Calculated properties

| formula | space group | case | theory | remark | result | measured |
|---|---|---|---|---|---|---|
| LiPbCeBr6 | P-31c | - | r2SCAN+U | - | Pb 6s orbital occupancy per atom 2.0; occupied Pb 6s band center relative to the valence band maximum -7.29 eV; Pb 6p orbital occupancy per atom 1.3; Ce 5d orbital occupancy per atom 1.6; Ce 4f orbital occupancy per atom 1.2; occupied Ce 4f band center relative to the valence band maximum -0.13 eV | - |
| Mn2TiSn | Fm-3m | - | r²SCAN | - | Mn-3d N(E_F) per eV per Mn atom 0.66; Ti-3d N(E_F) per eV per Ti atom 0.55; Sn-5s N(E_F) per eV per Sn atom 0.018; Sn-5p N(E_F) per eV per Sn atom 0.27 | - |
| Au(111) on top of Sr-terminated SrHfO3(101) | - | - | r2SCAN+rVV10 | this method failed a lab check: a work of adhesion's change between two substrates | work of interfacial separation per unit area 0.840 J/m2; min(W_sep, 2γ_metal) 0.842 J/m2; wetting angle 108 deg | - |
| Mg(HSO4)2 (magnesium bisulfate) | P2_1/c, monoclinic | - | r²SCAN | - | valence-band hole effective mass at an angle of 6° to a 2.9 m_e; hole effective mass along b 3.3 m_e; effective mass of holes at 6° to the ab-plane normal 9.5 m_e | - |
| Sn(SO3)2 (stannic sulfite) | P2_1/c, monoclinic | substitutional chlorine on the oxygen site (ClO), crystallographic site 4e, x/a = 0.09, y/b = 0.08, z/c = 0.75 | r2SCAN with HSE06 band edges | - | ZPL energy for electron capture by the +1 charge state 2.26 eV; relaxation energy E_rel (electron capture, initial charge +1) 1.87 eV; average phonon energy ⟨ħω⟩ for electron trapping at a defect of charge +1 43 meV; S (Huang–Rhys, lower bound) for e⁻ capture at q = +1 43.3; classical NMP barrier (e⁻ capture, initial charge state +1) 0.02 eV | - |
| tetragonal rutile tin(IV) oxide | - | under biaxial strain of +1.5% in the (100) plane | r2SCAN+rVV10 | - | computed min. direct gap 1.655 eV | SnO2 (P42/mnm): band gap = 3.6 eV (n-type) |
| Cs2RbRhO2 | Pnnm, orthorhombic | - | r2SCAN+rVV10 | - | formation enthalpy -1.04 eV/atom | - |
| Ba2SnS4 | P2_1/m, monoclinic | - | r2SCAN+rVV10 shifted to the HSE06 gap | - | absorption threshold for vertical transitions at α = 1 μm⁻¹ 3.22 eV; computed absorption onset energy minus bandgap 0.05 eV; absorption threshold for vertical transitions at α = 10 μm⁻¹ 3.94 eV; direct absorption coefficient at 589 nm 0.00 per μm; maximum theoretical PV efficiency for a 0.5-micrometer-thick absorber (direct absorption only) 2.5 % | - |
| RbScTe2 | P6_3/mmc, hexagonal | - | r²SCAN | without LO-TO splitting | top zone-centre optical mode 248 cm⁻¹ | - |
| Ca4Pt3Au(101) | P4/mmm, tetragonal | terminated by a half layer of Pt over 2 Ca | r²SCAN | - | electron work function 3.19 eV | - |
| Li3MoS3F3 | R3, rhombohedral | - | r²SCAN | - | V/N 15.3 A^3/atom | - |
| C4H12CaO10 | P-1, triclinic | substitutional nitrogen on the oxygen site (NO), atomic position 2i: 0.18, 0.52, 0.41 | r2SCAN+rVV10 with HSE06 band edges | further charges may be stable | ZPL energy for electron capture by the 0 charge state 3.71 eV; relaxation energy E_rel (electron capture, initial charge 0) 1.80 eV; average phonon energy ⟨ħω⟩ for electron trapping at a defect of charge 0 128 meV; S (Huang–Rhys, lower bound) for e⁻ capture at q = 0 14.1; PL band maximum ħω_max for radiative capture of a CBM electron in charge state 0 1.91 eV | - |